DFT results

Calculations on SiS<sub>2</sub> (Pna2<sub>1</sub>) with r2SCAN yield a bulk-to-shear modulus ratio of 1.23, a compressional wave velocity of 5.14 km s⁻¹, a transverse sound velocity of 3.21 km s⁻¹, a Debye velocity of 3.54 km s⁻¹, a Debye temperature θ<sub>D</sub> of 375 K and a κ<sub>L</sub>,min of 0.82 W/m-K.
With r2SCAN, we obtain for Li3Sr2C6O6N6F (P63/m) a bulk-to-shear modulus ratio of 2.20, a compressional wave velocity of 6.00 km s⁻¹, a transverse sound velocity of 3.19 km s⁻¹, a Debye velocity of 3.57 km s⁻¹, a Debye temperature θ<sub>D</sub> of 488 K and a κ<sub>L</sub>,min of 1.5 W/m-K.
With r2SCAN, we obtain for KAsOF<sub>4</sub> (P2<sub>1</sub>/c) a bulk-to-shear modulus ratio of 1.69, a compressional wave velocity of 3.10 km s⁻¹, a transverse sound velocity of 1.78 km s⁻¹, a Debye velocity of 1.98 km s⁻¹, a Debye temperature θ<sub>D</sub> of 243 K and a κ<sub>L</sub>,min of 0.63 W/m-K.
With r2SCAN+rVV10, we obtain for CsHgCl<sub>3</sub> (P3<sub>2</sub>) a bulk-to-shear modulus ratio of 2.17, a compressional wave velocity of 2.46 km s⁻¹, a transverse sound velocity of 1.31 km s⁻¹, a Debye velocity of 1.47 km s⁻¹, a Debye temperature θ<sub>D</sub> of 139 K and a κ<sub>L</sub>,min of 0.29 W/m-K.
Calculations on Y<sub>2</sub>Ir<sub>3</sub>CuGa<sub>4</sub> (P-4m2) with r2SCAN (remark: metallic, and in good metals electrons carry most of the heat) yield a bulk-to-shear modulus ratio of 5.25, a compressional wave velocity of 4.13 km s⁻¹, a transverse sound velocity of 1.61 km s⁻¹, a Debye velocity of 1.82 km s⁻¹, a Debye temperature θ<sub>D</sub> of 209 K and a κ<sub>L</sub>,min of 0.60 W/m-K.
Calculations on BaLa<sub>2</sub>In<sub>3</sub> (P4/mmm) with r2SCAN (remark: metallic, and in good metals electrons carry most of the heat) yield a bulk-to-shear modulus ratio of 2.14, a compressional wave velocity of 3.20 km s⁻¹, a transverse sound velocity of 1.72 km s⁻¹, a Debye velocity of 1.92 km s⁻¹, a Debye temperature θ<sub>D</sub> of 177 K and a κ<sub>L</sub>,min of 0.36 W/m-K.
With r2SCAN, we obtain for LaErO<sub>3</sub> (Pnma) a bulk-to-shear modulus ratio of 2.15, a compressional wave velocity of 5.62 km s⁻¹, a transverse sound velocity of 3.01 km s⁻¹, a Debye velocity of 3.36 km s⁻¹, a Debye temperature θ<sub>D</sub> of 407 K and a κ<sub>L</sub>,min of 1.1 W/m-K.
Calculations on Ca<sub>2</sub>Fe<sub>3</sub>B<sub>5</sub> (C2) with r2SCAN (remark: metallic, and in good metals electrons carry most of the heat) yield a bulk-to-shear modulus ratio of 1.76, a compressional wave velocity of 7.17 km s⁻¹, a transverse sound velocity of 4.08 km s⁻¹, a Debye velocity of 4.53 km s⁻¹, a Debye temperature θ<sub>D</sub> of 588 K and a κ<sub>L</sub>,min of 1.6 W/m-K.
Calculations on CoAl<sub>4</sub> (Cmmm) with r2SCAN (remark: metallic, and in good metals electrons carry most of the heat) yield a bulk-to-shear modulus ratio of 1.58, a compressional wave velocity of 7.67 km s⁻¹, a transverse sound velocity of 4.49 km s⁻¹, a Debye velocity of 4.98 km s⁻¹, a Debye temperature θ<sub>D</sub> of 602 K and a κ<sub>L</sub>,min of 1.5 W/m-K.
Calculations on Sr<sub>3</sub>PdZn (P2<sub>1</sub>/m) with r2SCAN (remark: metallic, and in good metals electrons carry most of the heat) yield a bulk-to-shear modulus ratio of 2.25, a compressional wave velocity of 2.89 km s⁻¹, a transverse sound velocity of 1.53 km s⁻¹, a Debye velocity of 1.71 km s⁻¹, a Debye temperature θ<sub>D</sub> of 155 K and a κ<sub>L</sub>,min of 0.31 W/m-K.
Calculations on Cu5Mn2(PO4)4(OH)2 (P-1) with r2SCAN+U yield a bulk-to-shear modulus ratio of 2.31, a compressional wave velocity of 6.34 km s⁻¹, a transverse sound velocity of 3.32 km s⁻¹, a Debye velocity of 3.71 km s⁻¹, a Debye temperature θ<sub>D</sub> of 504 K and a κ<sub>L</sub>,min of 1.5 W/m-K.
Calculations on Pt<sub>4</sub>CuZn<sub>3</sub> (I4/mmm) with r2SCAN (remark: metallic, and in good metals electrons carry most of the heat) yield a bulk-to-shear modulus ratio of 3.04, a compressional wave velocity of 4.32 km s⁻¹, a transverse sound velocity of 2.07 km s⁻¹, a Debye velocity of 2.32 km s⁻¹, a Debye temperature θ<sub>D</sub> of 287 K and a κ<sub>L</sub>,min of 0.81 W/m-K.
With r2SCAN, we obtain for LiGdP<sub>4</sub>O<sub>12</sub> (C2/c) a bulk-to-shear modulus ratio of 1.62, a compressional wave velocity of 5.54 km s⁻¹, a transverse sound velocity of 3.22 km s⁻¹, a Debye velocity of 3.57 km s⁻¹, a Debye temperature θ<sub>D</sub> of 459 K and a κ<sub>L</sub>,min of 1.2 W/m-K.
With r2SCAN, we obtain for TiFeRuGa (I-4m2) (remark: metallic, and in good metals electrons carry most of the heat) a bulk-to-shear modulus ratio of 1.90, a compressional wave velocity of 5.97 km s⁻¹, a transverse sound velocity of 3.32 km s⁻¹, a Debye velocity of 3.70 km s⁻¹, a Debye temperature θ<sub>D</sub> of 463 K and a κ<sub>L</sub>,min of 1.2 W/m-K.
With r2SCAN, we obtain for ZrV<sub>4</sub>S<sub>8</sub> (P6<sub>3</sub>/mmc) a bulk-to-shear modulus ratio of 1.26, a compressional wave velocity of 5.94 km s⁻¹, a transverse sound velocity of 3.69 km s⁻¹, a Debye velocity of 4.07 km s⁻¹, a Debye temperature θ<sub>D</sub> of 464 K and a κ<sub>L</sub>,min of 1.1 W/m-K.
Calculations on Li6Zr6HCl18 (P1) with r2SCAN yield a bulk-to-shear modulus ratio of 1.70, a compressional wave velocity of 3.72 km s⁻¹, a transverse sound velocity of 2.13 km s⁻¹, a Debye velocity of 2.37 km s⁻¹, a Debye temperature θ<sub>D</sub> of 255 K and a κ<sub>L</sub>,min of 0.58 W/m-K.
With r2SCAN, we obtain for Fe<sub>2</sub>Rh<sub>9</sub>Ir (P4/mmm) (remark: metallic, and in good metals electrons carry most of the heat) a bulk-to-shear modulus ratio of 1.86, a compressional wave velocity of 5.99 km s⁻¹, a transverse sound velocity of 3.35 km s⁻¹, a Debye velocity of 3.73 km s⁻¹, a Debye temperature θ<sub>D</sub> of 465 K and a κ<sub>L</sub>,min of 1.2 W/m-K.
With r2SCAN+rVV10, we obtain for La<sub>6</sub>GeSb<sub>2</sub>Te<sub>3</sub> (C2/m) (remark: metallic, and in good metals electrons carry most of the heat) a bulk-to-shear modulus ratio of 1.79, a compressional wave velocity of 4.03 km s⁻¹, a transverse sound velocity of 2.28 km s⁻¹, a Debye velocity of 2.54 km s⁻¹, a Debye temperature θ<sub>D</sub> of 234 K and a κ<sub>L</sub>,min of 0.46 W/m-K.
Calculations on Sr<sub>3</sub>Ag<sub>2</sub>Ga<sub>4</sub> (C2/m) with r2SCAN (remark: metallic, and in good metals electrons carry most of the heat) yield a bulk-to-shear modulus ratio of 1.91, a compressional wave velocity of 3.21 km s⁻¹, a transverse sound velocity of 1.78 km s⁻¹, a Debye velocity of 1.99 km s⁻¹, a Debye temperature θ<sub>D</sub> of 201 K and a κ<sub>L</sub>,min of 0.44 W/m-K.
Experimentally, Cr2O3 (R-3c) has a Debye temperature of 600 K (calorimetric). Experimentally, Cr2O3 (α-Al2O3 type (trigonal), R-3c) has a transverse speed of sound of 4.851 km/s (single crystal, 293 K, Hill average, ultrasonic pulse). Experimentally, Cr2O3 (α-corundum structure, R-3c) has a longitudinal speed of sound of 8.8 km/s (polycrystal). With r2SCAN+U, we obtain for Cr2O3 (Ia-3) a bulk-to-shear modulus ratio of 1.89, a compressional wave velocity of 8.62 km s⁻¹, a transverse sound velocity of 4.80 km s⁻¹, a Debye velocity of 5.34 km s⁻¹, a Debye temperature θ<sub>D</sub> of 738 K and a κ<sub>L</sub>,min of 2.2 W/m-K.
With r2SCAN, we obtain for TiV<sub>2</sub>Al<sub>4</sub> (I4/mmm) (remark: metallic, and in good metals electrons carry most of the heat) a bulk-to-shear modulus ratio of 1.40, a compressional wave velocity of 8.13 km s⁻¹, a transverse sound velocity of 4.92 km s⁻¹, a Debye velocity of 5.44 km s⁻¹, a Debye temperature θ<sub>D</sub> of 654 K and a κ<sub>L</sub>,min of 1.6 W/m-K.
With r2SCAN, we obtain for K2Na2Eu4Ta2O13 (C2/c) a bulk-to-shear modulus ratio of 1.97, a compressional wave velocity of 4.87 km s⁻¹, a transverse sound velocity of 2.68 km s⁻¹, a Debye velocity of 2.99 km s⁻¹, a Debye temperature θ<sub>D</sub> of 362 K and a κ<sub>L</sub>,min of 0.94 W/m-K.
With r2SCAN, we obtain for Mg<sub>3</sub>Bi (Pm-3m) (remark: metallic, and in good metals electrons carry most of the heat) a bulk-to-shear modulus ratio of 3.13, a compressional wave velocity of 3.55 km s⁻¹, a transverse sound velocity of 1.68 km s⁻¹, a Debye velocity of 1.89 km s⁻¹, a Debye temperature θ<sub>D</sub> of 195 K and a κ<sub>L</sub>,min of 0.46 W/m-K.
Calculations on Ca2PdCu2 (Immm) with r2SCAN (remark: metallic, and in good metals electrons carry most of the heat) yield a bulk-to-shear modulus ratio of 2.65, a compressional wave velocity of 4.31 km s⁻¹, a transverse sound velocity of 2.16 km s⁻¹, a Debye velocity of 2.42 km s⁻¹, a Debye temperature θ<sub>D</sub> of 265 K and a κ<sub>L</sub>,min of 0.65 W/m-K.